First-principles data

formula & symmetry & functional & lowest optical phonon at the zone centre (negative if imaginary) [cm⁻¹] & mean linear thermal expansion coefficient at 300 K [10⁻⁶/K] & mean Grüneisen parameter at 300 K & heat capacity at constant pressure at 300 K [J/(mol K)] & entropy at 298.15 K [J/(mol K)] \\
\hline
L12 Ag3Au & Pm-3m & PET-OMAD-S (machine-learned potential) & 104.0 & 15.48 & 2.353 & 100.36 & 167.52 \\
Al4PSb3 & R3m & PBEsol & 41.99 & 4.042 & 0.515 & 179.60 & 243.36 \\